Computed values

r2SCAN+U predicts that Tl2MnF4 [I4/mmm] has a field gradient Vzz (Tl) of -3.30 ×10²¹ V/m², a field gradient's asymmetry (Tl) of 0.00, a field gradient Vzz (Mn) of -0.94 ×10²¹ V/m², a field gradient's asymmetry (Mn) of 0.00, a quadrupole coupling size (Mn) of 7.52 MHz and a highest NQR line (Mn) of 2.26 MHz.